DFT results

With r²SCAN, we obtain for La2NiN (Cmcm) a unit cell volume of 327.4 Å³ and a number of atoms in the cell of 16.